First-principles data

stannic fluoride (#139), Ni incorporated on the Sn sublattice, at the chemical potential limit most favorable to the defect by r2SCAN+rVV10 with HSE06 band edges => formation energy with Fermi level in mid gap 1.88 eV
Ca3InP3 (Pnma), P on In's site, in the growth that favours it most by r2SCAN with HSE06 band edges (remark: further charges may be stable) => formation energy with Fermi level in mid gap 1.91 eV